When C18H15ClN2O2 (space group P-1) is calculated with r2SCAN+rVV10, the mean net atomic charge of C from Bader analysis is 0.22 e, the mean net atomic charge of H from Bader analysis is 0.09 e, the mean net atomic charge of O from Bader analysis is -1.23 e, the mean net atomic charge of N from Bader analysis is -1.28 e and the mean net atomic charge of Cl from Bader analysis is -0.23 e.
When the cubic Ag(100)/cubic LaSe(100) interface is calculated with r2SCAN+rVV10, the work of separation (WoS) is 1.29 J m⁻², the closest atomic contact across the interface is 2.79 Å and the work function of Ag minus that of LaSe is 1.98 eV.
We ran r2SCAN meta-GGA on RbLiHfS3 (space group Cmcm) and found that its stiffness matrix element C44 is 17.7 GPa, its stiffness matrix element C55 is 40.6 GPa and its stiffness matrix element C66 is 18.3 GPa.
We ran HSE06 + SOC on the GaAs/In0.0625Al0.9375As0.625P0.375 interface, (001) orientation, at the in-plane lattice constant of GaAs and found that its barrier height for electrons going from GaAs to In0.0625Al0.9375As0.625P0.375 is 0.002 eV, its barrier height for holes going from GaAs to In0.0625Al0.9375As0.625P0.375 is 0.674 eV, its theoretical bandgap of GaAs is 1.304 eV and its theoretical bandgap of In0.0625Al0.9375As0.625P0.375 is 1.980 eV.
We ran r2SCAN+rVV10 on Sb2O2(SO3) (space group Aem2) and found that its theoretical density is 5.02 g/cm3, its formation energy with respect to competing phases is 105 meV atom⁻¹ and its E_coh is 4.18 eV per atom.
When the neutral v_O defect in foordite SnNb2O6 (8f (0.07, 0.08, 0.59), under oxygen-rich growth conditions) is calculated with r2SCAN meta-GGA, the formation enthalpy is 5.19 eV.
When InGaSe3 (space group Cmc2_1) is calculated with r2SCAN+rVV10, the energy above hull (E_hull) is 0.0 meV atom⁻¹, the E_coh is 3.45 eV per atom and the theoretical density is 5.46 g/cm3.
We ran r2SCAN meta-GGA on the (021) face of ZrAu3 (space group Pmmn) (outermost layer ZrAu3, subsurface ZrAu3) and found that its surface energy σ is 1.16 J m⁻².
When HfAg (space group P4/nmm) is calculated with PBEsol + SOC, the electron-phonon coupling strength is 0.25, the partial λ of the lowest three phonon branches relative to λ_tot is 46 %, the superconducting transition temperature is 0.00 K, the anisotropic superconducting transition temperature is 0.00 K, the phonon-enhanced Sommerfeld coefficient is 3.2 mJ/(K² mol of formula units) and the total DOS at the Fermi level (both spins) is 0.54 per eV per atom.
When Ge-Se-As glass (33 at.% Se and 17 at.% As, balance Ge) is calculated with r2SCAN with HSE06's shift (remark: a learned potential made the glass), the n (λ = 1550 nm) is 4.167.
We ran HSE06 + SOC on the SiGe (3.125% Ge)/SiGe (9.375% Ge) interface, (001) orientation, at the in-plane lattice constant of Si0.5Ge0.5 and found that its barrier height for electrons going from Si0.96875Ge0.03125 to Si0.90625Ge0.09375 is 0.0500 eV, its barrier height for holes going from Si0.96875Ge0.03125 to Si0.90625Ge0.09375 is -0.0317 eV, its theoretical bandgap of Si0.96875Ge0.03125 is 0.801 eV and its theoretical bandgap of Si0.90625Ge0.09375 is 0.819 eV.
When CaRu2GaP (space group I4mm) is calculated with r2SCAN meta-GGA, the imaginary dielectric function ε2 (interband only) at 3 eV is 11 and the imaginary dielectric function ε2 (interband only) at 5 eV is 6.4.